Computed values

Within r2SCAN, Pt$_{2}$Li (Fd-3m) is found to have a unit-cell volume of 401.8 Å³ and a number of atoms in the cell of 24.
Within r2SCAN+rVV10, La$_{2}$NS (P6$_{3}$/mmc) is found to have a unit-cell volume of 174.6 Å³ and a number of formula units Z of 2.
Ca$_{2}$P (I4$_{1}$/amd) was studied in HSE06, where its unit-cell volume (Z = 4) equals 408.3 Å³ and its volume per atom equals 34.02 Å³.
ReMoS$_{2}$Se$_{2}$ (P3m1) was studied in PBE+D3(BJ), where its unit-cell volume equals 109.0 Å³ and its number of formula units Z equals 1.